Zn5Se2Te3 [I-4m2, no. 119] / MS2 / unit-cell volume: 515.2 Å³ / number of formula units Z: 2
MgHg4SeTe4 [Imm2, no. 44] / SOGGA / unit-cell volume: 656.0 Å³ / number of formula units Z: 2